Calculated properties

Q: What does r2SCAN meta-GGA give for cubic CaCu3Ir4O12 in Im-3?
A: The unit cell volume is 414.8 Å³, the number of formula units Z is 2 and the volume per atom is 10.37 Å³.

Q: What does HSE03 give for Sr2Ni6Sn in C2/m?
A: The unit cell volume is 302.6 Å³ and the number of formula units Z is 2.

Task: estimate the r2SCAN meta-GGA result for monoclinic Pb4CdSe2STe2 in Cm.
Answer: conventional cell volume (40 atoms) 1180 Å³

Task: estimate the PET-OMat-S (machine-learned potential) result for cubic Tm3PbB in Pm-3m.
Answer: unit-cell volume 122.0 Å³ and number of formula units Z 1

Task: estimate the HSE03 result for hexagonal SrAg2 in P6/mmm.
Answer: unit cell volume (Z = 1) 82.74 Å³

Q: What does r2SCAN meta-GGA give for orthorhombic Tl2ZnTe2 in Ibam?
A: The cell volume V (20 atoms) is 681.2 Å³.

Task: estimate the r2SCAN+U+rVV10 result for α-cupric nitrate.
Answer: unit cell volume 445.3 Å³, number of formula units Z 4 and volume per atom 12.37 Å³

Task: estimate the HSE06 hybrid DFT result for In3VO6 in Ia-3.
Answer: unit cell volume 988.0 Å³ and number of formula units Z 8

Q: What does PBE0 give for TmIn3 in Pm-3m?
A: The volume of the unit cell is 96.36 Å³ and the number of formula units Z is 1.

Q: What does HSE06+D3 give for orthorhombic SmI3·9H2O in Pmmn?
A: The conventional cell volume is 791.1 Å³ and the number of formula units Z is 2.

Q: What does rMS-RPBEl give for BaAgZnGa2 in I-4m2?
A: The cell volume V (10 atoms) is 229.8 Å³.

Task: estimate the DFT (PBEsol) result for MgAl2Se4 in I-42m.
Answer: cell volume V (14 atoms) 346.4 Å³